Simulation summary

Calculations on amorphous Sb34As22Se44 with r2SCAN with HSE06's shift (remark: a learned potential made the glass) yield a n at 1550 nm of 3.616.